1. TaIr₂In (I4/mmm): HISS volume of the unit cell 127.3 Å³, number of formula units Z 2, volume per atom 15.91 Å³
2. MnNi₅ (Cmmm): DFT-r2SCAN unit cell volume 131.8 Å³, number of atoms in the cell 12